DFT results

With RPA+ on r²SCAN's orbitals, we obtain for ruthenium interstitial migration in 4H-SiC (charge state +2) (remark: this method missed its lab check) a migration barrier (within the (0 0 1) plane) of 3.38 eV.
With DFT-HSE06, we obtain for Al migration by the interstitial mechanism in C in Fd-3m (diamond-cubic, charge +3) a migration barrier (in all three dimensions) of 1.96 eV.
With RPA+ on HSE06's orbitals, we obtain for vacancy-mediated arsenic diffusion on the silicon sublattice in Si (charge state -1, unpaired electrons: 2) (remark: If the spin changes on the way, to 0 unpaired electrons, the barrier in r2SCAN could be as low as 1.15 eV; If the spin changes on the way, to 0 unpaired electrons, the barrier in HSE06 could be as low as 1.19 eV; The program warned of gap_may_close and lost_moment; this method missed its lab check) a migration barrier (in all three dimensions) of 1.31 eV.
Calculations on carbon interstitial migration in bixbyite Y<sub>2</sub>O<sub>3</sub> (charge state -2) with DFT-r2SCAN (remark: this method missed its lab check) yield a migration barrier (along [0 1 0]) of 1.64 eV.
With DFT-HSE06, we obtain for vacancy-mediated scandium diffusion on the lanthanum sublattice in hexagonal La<sub>2</sub>O<sub>3</sub> (charge state -3) (remark: this method missed its lab check) a migration barrier (within the (0 0 1) plane) of 1.69 eV.